First-principles data

With r²SCAN, we obtain for GdY15O24 (C2) (temp. 600 K) a cubic forces at classical thermal displacements percent of harmonic of 20, a four phonon percent of heat carrying phonons scattering of 4 and a tunnelling percent of conductivity of 16.

With r²SCAN, we obtain for CdGa4As4Se (R3m) (temp. 600 K) a cubic forces at classical thermal displacements percent of harmonic of 24, a four phonon percent of heat carrying phonons scattering of 23 and a tunnelling percent of conductivity of 4.

Calculations on LaDy3S6 (P2_1/m) (temp. 600 K) with r²SCAN yield a cubic forces at classical thermal displacements percent of harmonic of 24, a four phonon percent of heat carrying phonons scattering of 8 and a tunnelling percent of conductivity of 15.

With r²SCAN, we obtain for Ca5MnS6 (C2/m) (at 300 K) a cubic forces at classical thermal displacements percent of harmonic of 17 and a four phonon percent of heat carrying phonons scattering of 20.

Calculations on Sm3Cu3Sb4 (I-43d) (temp. 300 K) with r²SCAN yield a cubic forces at classical thermal displacements percent of harmonic of 17 and a four phonon percent of heat carrying phonons scattering of 5.

Calculations on ZnMnSn2O6 (R3) (at 300 K) with r2SCAN+U yield a cubic forces at classical thermal displacements percent of harmonic of 15, a four phonon percent of heat carrying phonons scattering of 10 and a tunnelling percent of conductivity of 5.

With r²SCAN, we obtain for titanite-type CaGe2O5 (C2/c) (temp. 300 K) a cubic forces at classical thermal displacements percent of harmonic of 14, a four phonon percent of heat carrying phonons scattering of 6 and a tunnelling percent of conductivity of 8.

With r²SCAN, we obtain for Mg3MnS4 (P2/c) (temp. 600 K) a cubic forces at classical thermal displacements percent of harmonic of 27 and a four phonon percent of heat carrying phonons scattering of 20.

Calculations on BaSn2S5 (Pccn) (temp. 600 K) with r2SCAN+rVV10 yield a cubic forces at classical thermal displacements percent of harmonic of 26, a four phonon percent of heat carrying phonons scattering of 11 and a tunnelling percent of conductivity of 24.

With r²SCAN, we obtain for SrZn2Ti2O7 (Imm2) (temp. 600 K) a cubic forces at classical thermal displacements percent of harmonic of 23, a four phonon percent of heat carrying phonons scattering of 16 and a tunnelling percent of conductivity of 26.

Calculations on CuAuSe2S2 (P2_1/m) (temp. 300 K) with r²SCAN yield a cubic forces at classical thermal displacements percent of harmonic of 19, a four phonon percent of heat carrying phonons scattering of 7 and a tunnelling percent of conductivity of 2.

With r²SCAN, we obtain for MgSeO3 (Pnma) (temp. 300 K) a cubic forces at classical thermal displacements percent of harmonic of 14, a four phonon percent of heat carrying phonons scattering of 4 and a tunnelling percent of conductivity of 6.